Calculations on substitutional As on the S site (As_S) (next to 2 Hg and 2 Zn) in HgZn2S3 (space group Cm, no. 8) (site fraction 1/15) with r²SCAN yield a net spin magnetisation per cell of 0.999 μ_B and a largest atomic spin magnetic moment of 0.233 μ_B.
Calculations on MnRh2O6 (space group P42/mnm, no. 136) with r²SCAN+U yield a d ln μ/d ln V of the magnetic moment μ of 1.33 and an inverse volume compressibility of 247 GPa.
With HSE06, we obtain for Ba2YPuO6 (space group C2/m, no. 12) a calculated band gap of 3.11 eV.
Calculations on Ta3Ir (space group Pm-3n, no. 223) with r²SCAN yield a bare conduction-electron plasma energy Ep of 3.81 eV, a first (lowest) plasmon energy of 23.36 eV, an αs (opaque sample) of 37 %, a luminous transmittance of a 10 nm thick film of 11 % and an average interband dielectric loss factor ε″ over the 800–2500 nm band of 54.
Calculations on substitutional Au on the Ni site (Au_Ni) in Ni3In (space group Pm-3m, no. 221) (site fraction 1/24) with r²SCAN yield an a-axis length of 3.721 Å, a doped-site bond distance d_avg, averaged over the 12 nearest neighbours of 2.700 Å and a change in cell volume per atom of 1.857 %.
Calculations on a neutral Mg interstitial in MgInBi (space group F-43m) (24-atom cell) with LDA yield a largest atomic spin magnetic moment of 0.000 μ_B.
With r²SCAN shifted to the HSE06 gap, we obtain for Ca2ZnAs2 (space group Cmc21, no. 36) a n(0) of 3.00, an ε_inf of 9.03, a refractive index at 589 nm of 3.53, a long-wavelength birefringence of 0.045, an optical anisotropy Δn (589 nm) of 0.135 and a photon energy at which the direct absorption coefficient reaches 1 μm⁻¹ of 1.77 eV.
Calculations on RhTe6Br3 (space group R-3c, no. 167) with r²SCAN+rVV10 and r²SCAN yield a wavenumber ν̃ of the most intense IR line of 77 cm-1, an intensity of the strongest infrared line of 699 km/mol, a total infrared absorption intensity of 1796 km/mol and a highest polar LO phonon frequency of 207 cm-1.